Computed values

crystal, space group, functional, result
Al1 Gd1 Ni4, "Cmmm, No. 65", r²SCAN, cell volume V (12 atoms) 167.4 Å³
Ba8 C15 W8, "P1, No. 1", r²SCAN+rVV10, cell volume V 624.0 Å³; number of atoms in the cell 31
Ge2 Ni3 Si2 Zr1, "Pm, No. 6", r²SCAN, cell volume V (8 atoms) 114.4 Å³
Cd2 Ge2 Sr1, "I4/mmm, No. 139", PET-OMAD-S (machine-learned potential), cell volume V 232.4 Å³; number of formula units Z 2; volume per atom 23.24 Å³